## ScMg3 [Fm-3m, No. 225]
r²SCAN results
unit cell volume (Z = 4): 359.0 Å³

## MnPt [P4/mmm]
GGA-PBEsol results
unit cell volume (Z = 1): 27.76 Å³